Calculated properties

Compound, Symmetry, Case, Functional, Result
TlCrBr₂F, P4/mmm, -, r²SCAN+U+rVV10, real part of the relative permittivity at 633 nm 6.6; Im(ε) at 633 nm 3.1
TiC(100)/Nd₂O₂Te(103), -, -, r²SCAN+rVV10, shortest film–substrate distance 1.99 angstrom; interface dipole (ID) 0.58 eV
Mg₅MnS₆, C2/m, -, r²SCAN, energy above hull (E_hull) 13 meV per atom; cohesion energy 4.03 eV/atom; calculated density 2.90 g/cc
MgCd₂PuO₆, R3, -, r²SCAN+U, ⟨q_Bader⟩(Mg) 1.77 e; ⟨q_Bader⟩(Cd) 1.32 e; ⟨q_Bader⟩(Pu) 2.66 e; ⟨q_Bader⟩(O) -1.18 e
Ca₂LaCu, P4mm, -, r²SCAN, ⟨q_Bader⟩(Ca) 0.75 e; ⟨q_Bader⟩(La) 0.21 e; ⟨q_Bader⟩(Cu) -1.71 e
PbCdSTe, R3m, -, GW (G0W0 from PBEsol), computed VBM–CBM gap 1.2 eV
Mn₄FeO₈, C2/m, -, r²SCAN+U, rigidity modulus 54.5 GPa; E-modulus 138 GPa; Poisson's ratio (μ) 0.26; calculated density 4.43 g/cc; bulk modulus (K) 82.6 GPa; A^U 2.7
Rb2Li14Pb3O14, Immm, "Al on Pb's site, site 2c at 0.5 0.5 0", r²SCAN with HSE06 band edges, (0/−1) thermodynamic transition level above the valence band edge 1.58 eV; (0/−1) thermodynamic transition level below the conduction band edge 1.84 eV